First-principles data

| compound | space group | system | observed | functional | remark | static k value |
|---|---|---|---|---|---|---|
| fluorite-type silicon(IV) oxide | No. 225 | - | SiO2 (phase not stated): static permittivity = 3.9 | GGA-PBE | - | 43.4 |
| LiMgBN2 | I-4m2 | - | - | r²SCAN | - | 5.3 |
| TlAlV₂O₈ | No. 12 | - | - | r²SCAN | - | 10.5 |
| Cs₂BaF₄ | No. 65 | - | - | r²SCAN | - | 6.2 |
| TiSi₃O₈ | No. 12 | - | - | GGA-PBE | - | 27.9 |
| SrMgZn₄P₄ | No. 11 | - | - | r²SCAN | - | 27.3 |
| zirconium oxide | No. 137 | under biaxial strain of -2% in the (110) plane | unstrained ZrO2 (tetragonal, P42/nmc): static permittivity = 26 (ceramic, 298 K, at 100 kHz) | GGA-PBEsol | - | 37.1 |
| cubic strontium tin oxide | - | - | SrSnO3 (Pnma): static permittivity = 12 (ceramic) | GGA-PBE | doubtful | 90.3 |
| cubic dilithium sulfide | - | under biaxial strain of +1% in the (001) plane | - | AM05 | - | 7.8 |
| LaSi₂TaO₈ | No. 119 | - | - | GGA-PBEsol | - | 14.9 |
| LiZrNSe | No. 59 | - | - | r2SCAN+rVV10 | - | 22.9 |
| Sr₂ClF₃ | No. 164 | - | - | r²SCAN | - | 9.7 |
| KNa(IO3)2 | Pc | - | - | r²SCAN | - | 7.5 |
| Cs2SnBr5Cl | I4mm | - | - | GGA-PBEsol | - | 6.9 |
| 4H-SiC | P63mc | +1.6% biaxial strain in the (0001) plane | unstrained SiC (4H, P63mc): static permittivity = 9.7 (300 K) | GGA-PBE | - | 10.7 |
| InAl₂P₂As | No. 119 | - | - | GGA-PBEsol | - | 11.9 |
| Hf3ZrO8 | P-4m2 | - | - | GGA-PBEsol | doubtful | 60.2 |
| RbKBrI | No. 123 | under biaxial strain of +3.6% in the (001) plane | - | GGA-PBE | - | 9.1 |
| ZrRhSb | F-43m | - | - | r2SCAN+rVV10 | - | 21.4 |
| chalcopyrite NaPN₂ | - | - | - | r²SCAN | - | 9.3 |
| RbSc(SO₄)₂ | No. 12 | - | - | r2SCAN+rVV10 | - | 6.7 |
| common salt | - | +1.5% axial strain in the [111] direction | unstrained NaCl (Fm-3m): static permittivity = 6 (single crystal, 298 K) | GGA-PBEsol | - | 5.9 |
| rock-salt RbH | Fm-3m | - | - | GGA-PBEsol | - | 8.4 |
| ScYN₂ | No. 156 | - | - | GGA-PBEsol | - | 17.1 |